Compound & Space group & Method & p-type Fermi surface complexity factor N_v*K* from G0W0 & G0W0 hole effective mass along the lightest direction [m_e] & G0W0 hole effective mass along the heaviest direction [m_e] & Assured hole Fermi-surface complexity factor N_v*K* at the G₀W₀ level & Assured G0W0 hole DOS effective mass [m_e] \\
\hline
zinc-blende AlAs & F-43m & G₀W₀@r²SCAN & 2.2 & 0.58 & 0.58 & 2.2 & 0.99 \\